Computed values

At the r²SCAN+rVV10 level, the rhombohedral Sb2Te3(0001)/hexagonal ZnS(0001)A [4H polytype] interface shows a work per unit area to separate the interface into two free surfaces of 0.468 J/m², a shortest interatomic distance across the interface of 2.58 angstrom and an interface dipole Δ of -0.0898 eV.
According to r²SCAN+rVV10, Pm-3m ScAl3(100) on P21/c ZrO2(111) (remark: this method failed a lab check: work of separation) has a work per unit area to separate the interface into two free surfaces of 1.42 J/m².
According to r²SCAN+rVV10, the cubic BaZrO3(110)/mullite-type Bi2Al4O9(100) interface has a work per unit area to separate the interface into two free surfaces of 1.06 J/m², a shortest interatomic distance across the interface of 2.36 angstrom and an interface dipole Δ of 1.33 eV.
According to r²SCAN+rVV10, the hexagonal Ti(10-11)/cubic CdS(110) interface (remark: this method failed a lab check: work of separation) has a work per unit area to separate the interface into two free surfaces of 2.69 J/m².
At the r²SCAN+rVV10 level, the tetragonal MoO2(100)/tetragonal Nb4O5(100) interface shows a work per unit area to separate the interface into two free surfaces of 3.42 J/m², a shortest interatomic distance across the interface of 1.93 angstrom and a work function difference (film minus the substrate) of 2.00 eV.
According to r²SCAN+rVV10, the tetragonal AlInP2(100) [zincblende (110)]/tetragonal CuGaSe2(110) interface has a work per unit area to separate the interface into two free surfaces of 1.67 J/m², a shortest interatomic distance across the interface of 2.21 angstrom and an interface dipole Δ of 0.0748 eV.
According to r²SCAN+rVV10, the monoclinic CuAl(10-1)/hexagonal Co(10-10) interface has a work per unit area to separate the interface into two free surfaces of 3.94 J/m², a shortest interatomic distance across the interface of 2.33 angstrom and a work function difference (film minus the substrate) of -0.342 eV.
At the r²SCAN+rVV10 level, Fd-3m LiZn(111) on Fm-3m CdF2(110), fit 2 (remark: this method failed a lab check: work of separation) shows a work per unit area to separate the interface into two free surfaces of 1.88 J/m².